Simulation summary

r2SCAN+rVV10 predicts that NaCl3 (Pnma, no. 62) has a V/N of 25.9 Å³ per atom. DFT-HSE06 gives SnNaBr3 (R3c, no. 161) a calculated band-gap energy of 3.06 eV. DFT-PBE gives a Nb-on-Ti substitution (Nb_Ti) in TiSi (Cmmm, no. 65) (sublattice concentration 1/16) a substitution energy E_sub of 0.38 eV. DFT-r2SCAN predicts that BeCoB (Cmcm, no. 63) has a density of 5.86 g/cc and a DOS at E_F of 0.24 per eV per atom.